Task: estimate the r²SCAN result for Rh1 Sc2 Y1 [Cmcm].
Answer: mean Bader charge (Y) 1.13 e, mean Bader charge (Sc) 0.90 e and mean Bader charge (Rh) -2.93 e

Q: What does r²SCAN give for Cu3 Sb1 [Fm-3m]?
A: The unscreened plasma energy of free electrons is 4.77 eV, the lowest plasmon is 13.60 eV, the plasmonic quality −ε1/ε2 at 633 nm is 0.04, the sunlight absorbed by an opaque piece is 35 %, the daylight through a 10 nm film is 10 % and the mean interband ε2 from 800 to 2500 nm is 33.

Q: What does r²SCAN give for Al3 Cu1 Pr1 [I4mm]?
A: The mean on site force constant (Pr) is 116 N/m, the mean on site force constant (Cu) is 116 N/m and the mean on site force constant (Al) is 110 N/m.

Q: What does MACE-MPA-0 (machine-learned potential) give for Cd2 Hg1 S4 Zn1 [R3m]?
A: The elastic constant C44 is 13.99 GPa, the Poisson's ratio (Hill average) is 0.356, the longitudinal speed of sound in a polycrystal is 3.816 km/s, the transverse speed of sound in a polycrystal is 1.804 km/s and the elastic Debye temperature is 206.9 K.

Q: What does r²SCAN give for Au1 Ca2 Ga3 Zn4 [P-4m2]?
A: The reflectance (450 nm) is 52 %, the reflectance (550 nm) is 60 %, the reflectance (633 nm) is 60 % and the reflectance (650 nm) is 61 %.

Q: What does r²SCAN+U give for Bi2 F8 Fe1 [C2/m]?
A: The bulk over shear modulus is 2.66, the longitudinal sound speed is 3.94 km/s, the transverse sound speed is 1.97 km/s, the mean sound speed is 2.21 km/s, the Debye temperature is 270 K and the minimum lattice thermal conductivity is 0.73 W/(m K).

Task: estimate the r²SCAN+rVV10 result for Ba4HfAs4 [P42/nmc] (at 300 K).
Answer: lattice thermal conductivity 1.3 W/(m K), isotopically pure lattice thermal conductivity 1.3 W/(m K), lattice thermal conductivity in 100 nm grains 0.90 W/(m K), lattice thermal diffusivity 1.1 mm²/s, isochoric heat capacity 1.15 MJ/(m³ K) and heat capacity weighted anharmonic linewidth percent of frequency 2.5

Task: estimate the r²SCAN with spin–orbit coupling result for Ba1 Sb2 Sr2 [P-3m1] (remark: The undoped crystal's own electrons and holes change the coefficient by 10 μV/K or more up to 10¹⁸ per cm³ at 900 K, and the second set's often at heavier doping and lower temperature too. Those values hang on the gap, and on giving electrons and holes the same relaxation time. r2SCAN usually makes a gap too narrow. HSE06 gives these bands a gap of 1.58 eV).
Answer: undoped conductivity over relaxation time (900 K) 0.0022 ×10¹⁸ per Ω m s